DFT results

Within optB88-vdW, AlSe in C2/m is found to have a unit cell volume (8 atoms) of 214.3 Å³ and a volume per atom of 26.79 Å³. Within GAM, As₂Ga₂NSb in Imm2 is found to have a conventional cell volume (Z = 2) of 270.1 Å³ and a volume per atom of 22.51 Å³. Within DFT-PBEsol, CrB-type SiY is found to have a volume of the unit cell of 168.5 Å³ and a number of formula units Z of 4. Within r²SCAN+rVV10, La₂O₅Zr in Pnma is found to have a unit cell volume (Z = 4) of 523.2 Å³.